Cs2Hg3Ge2S8 (P-1, #2) / r2SCAN+rVV10 / electrons per atom (filled shells, Cs 5p): 6.0 / band centre from the valence band top (filled shells, Cs 5p): -7.37 eV / electrons per atom (filled shells, Hg 5d): 9.9 / band centre from the valence band top (filled shells, Hg 5d): -6.22 eV / electrons per atom (filled shells, Ge 4s): 1.2 / band centre from the valence band top (filled shells, Ge 4s): -9.84 eV
RbLiHfSe3 (Cmcm) / r2SCAN+rVV10 / electrons per atom (filled shells, Rb 4p): 6.0 / band centre from the valence band top (filled shells, Rb 4p): -10.62 eV / electrons per atom (filled shells, Hf 5d): 2.6 / electrons per atom (filled shells, Se 4p): 4.9 / band centre from the valence band top (filled shells, Se 4p): -2.10 eV
KPbTaSe4 (P21/m) / r2SCAN+rVV10 / electrons per atom (filled shells, K 3p): 6.0 / band centre from the valence band top (filled shells, K 3p): -13.19 eV / electrons per atom (filled shells, Pb 6s): 2.0 / band centre from the valence band top (filled shells, Pb 6s): -6.90 eV / electrons per atom (filled shells, Pb 6p): 1.5 / electrons per atom (filled shells, Ta 5d): 3.7
Tb3NiSi2 (Pnma, #62) / r²SCAN / electrons per atom (filled shells, Tb 5d): 2.1 / band centre from the Fermi level (filled shells, Tb 5d): -2.13 eV / electrons per atom (filled shells, Ni 3d): 8.8 / band centre from the Fermi level (filled shells, Ni 3d): -2.11 eV / electrons per atom (filled shells, Si 3p): 3.2 / band centre from the Fermi level (filled shells, Si 3p): -2.24 eV
GaZr2Te4 (C2/m, #12) / r2SCAN+rVV10 / electrons per atom (filled shells, Ga 4s): 1.8 / band centre from the Fermi level (filled shells, Ga 4s): -4.53 eV / electrons per atom (filled shells, Ga 4p): 1.3 / electrons per atom (filled shells, Zr 4d): 2.9 / band centre from the Fermi level (filled shells, Zr 4d): -2.86 eV / electrons per atom (filled shells, Te 5s): 1.7
C32H28N6NiO4 (P-1, #2) / r2SCAN+rVV10 / electrons per atom (filled shells, N 2p): 3.1 / band centre from the valence band top (filled shells, N 2p): -5.82 eV / electrons per atom (filled shells, H 1s): 0.7 / band centre from the valence band top (filled shells, H 1s): -6.44 eV / electrons per atom (filled shells, Ni 3d): 8.3 / band centre from the valence band top (filled shells, Ni 3d): -1.98 eV
t-aluminum fluoride / r²SCAN / electrons per atom (filled shells, Al 3p): 0.5 / band centre from the valence band top (filled shells, Al 3p): -3.77 eV / electrons per atom (filled shells, F 2p): 5.7 / band centre from the valence band top (filled shells, F 2p): -2.19 eV
Y4CoAt5 (C2/m, #12) / r2SCAN+rVV10 / electrons per atom (filled shells, Y 4d): 2.1 / band centre from the Fermi level (filled shells, Y 4d): -2.47 eV / electrons per atom (filled shells, Co 3d): 7.9 / band centre from the Fermi level (filled shells, Co 3d): -1.92 eV / electrons per atom (filled shells, At 6p): 5.3 / band centre from the Fermi level (filled shells, At 6p): -4.19 eV
Zr5Sn3O (P63/mcm, #193) / r²SCAN / electrons per atom (filled shells, O 2p): 4.9 / band centre from the Fermi level (filled shells, O 2p): -6.34 eV
ZnSn2O5 (Cmcm, #63) / r²SCAN / electrons per atom (filled shells, O 2p): 5.1 / band centre from the valence band top (filled shells, O 2p): -2.77 eV
MgZnSn2As4 (I-4, #82) / r2SCAN+rVV10 / electrons per atom (filled shells, Zn 3d): 10 / band centre from the valence band top (filled shells, Zn 3d): -6.79 eV / electrons per atom (filled shells, Sn 5s): 1.3 / band centre from the valence band top (filled shells, Sn 5s): -7.94 eV / electrons per atom (filled shells, Sn 5p): 2.2 / electrons per atom (filled shells, As 4s): 1.7
Sc3Ru3Ge2Si (P-62m, #189) / r²SCAN / electrons per atom (filled shells, Sc 3d): 1.9 / band centre from the Fermi level (filled shells, Sc 3d): -2.43 eV / electrons per atom (filled shells, Ru 4d): 7.4 / band centre from the Fermi level (filled shells, Ru 4d): -2.65 eV / electrons per atom (filled shells, Ge 4s): 1.4 / band centre from the Fermi level (filled shells, Ge 4s): -9.25 eV
SnTcF6 (R-3, #148) / r²SCAN / electrons per atom (filled shells, F 2p): 5.6 / band centre from the valence band top (filled shells, F 2p): -4.47 eV
Li3Ce3HfS8 (R-3m) / r²SCAN / electrons per atom (filled shells, Ce 5d): 1.7 / electrons per atom (filled shells, Ce 4f): 1.2 / band centre from the valence band top (filled shells, Ce 4f): -0.33 eV / electrons per atom (filled shells, Hf 5d): 2.5 / electrons per atom (filled shells, S 3p): 4.8 / band centre from the valence band top (filled shells, S 3p): -3.31 eV
La4Co2Sn5 (C2/m, #12) / r²SCAN / electrons per atom (filled shells, Sn 5s): 1.4 / band centre from the Fermi level (filled shells, Sn 5s): -7.46 eV / electrons per atom (filled shells, Sn 5p): 2.8 / band centre from the Fermi level (filled shells, Sn 5p): -2.33 eV
C19H12O2S (P-1) / r2SCAN+rVV10 / electrons per atom (filled shells, S 3p): 3.8 / band centre from the valence band top (filled shells, S 3p): -3.89 eV